At the r2SCAN+rVV10 level, Mn₃ZrS₅ (C2/m) shows a highest magnetic moment on any atom of 4.27 μ_B and a ferromagnetic stabilization energy relative to the lowest competing magnetic order of -85 meV per magnetic atom. At the r²SCAN level, Ni₇Pt₄Te (I4/mmm) (remark: the magnetic order is undecided) shows a highest magnetic moment on any atom of 0.93 μ_B, a μ_0M_s of 0.45 T, an abs((N_↑ − N_↓)/(N_↑ + N_↓)) at E_F of 56 % and a ferromagnetic stabilization energy relative to the lowest competing magnetic order of 0.0 meV per magnetic atom. At the r2SCAN+U level, Sr₉Ni₇O₂₁ (R3̄c) (remark: the magnetic order is undecided) shows a highest magnetic moment on any atom of 1.68 μ_B, a μ_0M_s of 0.00 T and a ferromagnetic stabilization energy relative to the lowest competing magnetic order of 0.0 meV per magnetic atom. At the r²SCAN level, Ti₃CrC (P4̄m2) shows a highest magnetic moment on any atom of 2.60 μ_B, a μ_0M_s of 0.00 T and an abs((N_↑ − N_↓)/(N_↑ + N_↓)) at E_F of 0.00 %. At the r²SCAN level, Ca₂GdRuO₆ (P2₁/c) shows a highest magnetic moment on any atom of 6.81 μ_B, a μ_0M_s of 0.00 T and a ferromagnetic stabilization energy relative to the lowest competing magnetic order of -28 meV per magnetic atom. According to r²SCAN, Mn₄Rh₆O₁₉ (P1̄) (remark: the magnetic order is undecided) has a highest magnetic moment on any atom of 2.45 μ_B, a μ_0M_s of 0.32 T, an abs((N_↑ − N_↓)/(N_↑ + N_↓)) at E_F of 97 % and a ferromagnetic stabilization energy relative to the lowest competing magnetic order of 1 meV per magnetic atom. At the r²SCAN level, Ti₁₅Mn₈Co₈Ga (R3m) shows a highest magnetic moment on any atom of 3.33 μ_B, a μ_0M_s of 0.00 T, an abs((N_↑ − N_↓)/(N_↑ + N_↓)) at E_F of 0.00 % and a ferromagnetic stabilization energy relative to the lowest competing magnetic order of -6 meV per magnetic atom. At the r²SCAN level, Co2UN2 (Cmcm) shows a highest magnetic moment on any atom of 2.09 μ_B, a μ_0M_s of 0.51 T, an abs((N_↑ − N_↓)/(N_↑ + N_↓)) at E_F of 84 % and a ferromagnetic stabilization energy relative to the lowest competing magnetic order of -20 meV per magnetic atom. According to r²SCAN, Mn₂RhCu₄ (Cmmm) has a highest magnetic moment on any atom of 3.87 μ_B, a μ_0M_s of 0.00 T, an abs((N_↑ − N_↓)/(N_↑ + N_↓)) at E_F of 0.00 % and a ferromagnetic stabilization energy relative to the lowest competing magnetic order of -189 meV per magnetic atom. According to r²SCAN, NaTi₂Cl₆ (P3̄1m) (remark: the magnetic order is undecided) has a highest magnetic moment on any atom of 1.17 μ_B and a μ_0M_s of 0.16 T. At the HSE06 level, AgAlCr₄S₈ (F4̄3m) shows a highest magnetic moment on any atom of 2.83 μ_B, a μ_0M_s of 0.00 T and a ferromagnetic stabilization energy relative to the lowest competing magnetic order of -2 meV per magnetic atom. According to r²SCAN, Sr₃VO₆ (P1̄) has a highest magnetic moment on any atom of 0.50 μ_B, a μ_0M_s of 0.04 T and an abs((N_↑ − N_↓)/(N_↑ + N_↓)) at E_F of 2 %.